r²SCAN+SOC predicts that TaFeP (Pnma, orthorhombic) (remark: The undoped crystal's own electrons and holes change the coefficient by 10 μV/K or more up to 10²¹ per cm³ at 300 K, up to 10²¹ at 600 K and up to 10²¹ at 900 K, and the second set's often at heavier doping and lower temperature too. Those values, of which some even have their sign reversed, hang on the overlap, and on giving electrons and holes the same relaxation time. r2SCAN can close a real gap. HSE06 gives these bands no gap) has an equilibrium electron-hole pair density of the undoped crystal at 300 K of 1.1e+21 cm^-3, an equilibrium electron-hole pair density of the undoped crystal at 600 K of 1.2e+21 cm^-3 and an equilibrium electron-hole pair density of the undoped crystal at 900 K of 1.5e+21 cm^-3.